## AlMgLa<sub>3</sub>S<sub>7</sub> in P6<sub>3</sub>, Zr dopant on a La site
r2SCAN with HSE06 band edges results
zero phonon line (hole capture at charge 0): 2.26 eV
relaxation energy (hole capture at charge 0): 0.44 eV
mean phonon energy (hole capture at charge 0): 33 meV
lower bound on the Huang Rhys factor (hole capture at charge 0): 13.2
classical barrier to nonradiative capture (hole capture at charge 0): 1.90 eV
emission peak if radiative (hole capture at charge 0): 1.82 eV

## Sc2Ag2Zn15 in R-3m
r²SCAN results
absorption of a small sphere in water (400 to 700 nm): 12 μm²/μm³
absorption of a small sphere in water (700 to 1350 nm): 5.1 μm²/μm³